Calculated properties

| Crystal | Symmetry | Theory | Result |
|---|---|---|---|
| Ca4ZrTi3Ge4O20 | P-1 | DFT (r2SCAN) | electric field gradient Vzz at Zr -8.65 ×10²¹ V/m²; ηQ(Zr) 0.64; Zr quadrupolar coupling magnitude 36.8 MHz; highest ν_NQR(Zr) 10.3 MHz |
| AgWCl6 | P-1 | r2SCAN+U+rVV10 | electric field gradient Vzz at Ag -3.02 ×10²¹ V/m²; ηQ(Ag) 0.82; electric field gradient Vzz at W 26.3 ×10²¹ V/m²; ηQ(W) 0.26 |
| LaPt2Ga | P63/mmc | DFT (r2SCAN) | electric field gradient Vzz at La -10.4 ×10²¹ V/m²; ηQ(La) 0.00; La quadrupolar coupling magnitude 51.7 MHz; highest ν_NQR(La) 11.1 MHz; electric field gradient Vzz at Ga 8.53 ×10²¹ V/m²; ηQ(Ga) 0.00 |
| CaGa4O7 | Pmn21 | DFT (r2SCAN) | electric field gradient Vzz at Ca 1.64 ×10²¹ V/m²; ηQ(Ca) 0.17; Ca quadrupolar coupling magnitude 1.61 MHz; highest ν_NQR(Ca) 0.345 MHz |